Task: estimate the SevenNet-l3i5 (machine-learned potential) result for BaHOBr (Pnma).
Answer: unit cell volume (Z = 4) 366.7 Å³

Q: What does r2SCAN meta-GGA give for monoclinic calcium magnesium arsenide Ca2Mg2As3 (C2/m)?
A: The conventional cell volume is 662.8 Å³, the number of formula units Z is 4 and the volume per atom is 23.67 Å³.

Q: What does r2SCAN meta-GGA give for hexagonal titanium iron nitride Ti2FeN (P6_3/mmc)?
A: The unit cell volume (8 atoms) is 96.40 Å³.

Q: What does DFT (PBEsol) give for orthorhombic Li2ZrCoCu2Al3 (Amm2)?
A: The volume of the unit cell (18 atoms) is 257.7 Å³.

Q: What does r2SCAN+rVV10 give for trigonal titanium tantalum telluride TiTaTe4 (P-3m1)?
A: The volume of the unit cell is 164.0 Å³ and the number of atoms in the cell is 6.

Task: estimate the DFT (PBE) result for LiInS2 (P3m1).
Answer: volume of the unit cell (12 atoms) 290.2 Å³

Task: estimate the revPBE+D3(BJ) result for Rb2ClI (P4/mmm).
Answer: conventional cell volume 146.6 Å³, number of formula units Z 1 and volume per atom 36.64 Å³

Task: estimate the DFT (PBEsol) result for tetragonal Fe-Cu-In compound FeCu12In3 (P4/mmm).
Answer: volume of the unit cell (16 atoms) 209.2 Å³